DFT results

Ta2RuRh in Fm-3m; DFT-PBEsol; volume of the conventional unit cell (16 atoms) 249.9 Å³
PtNi3AuZn3 in P-4m2; PET-OMat-S (machine-learned potential); volume of the conventional unit cell 106.8 Å³; number of atoms in the cell 8
BaHN in #107; SevenNet-l3i5 (machine-learned potential); volume of the conventional unit cell 111.0 Å³; number of atoms in the cell 6
Fe in #225; MEAM (force field); volume of the conventional unit cell (4 atoms) 45.40 Å³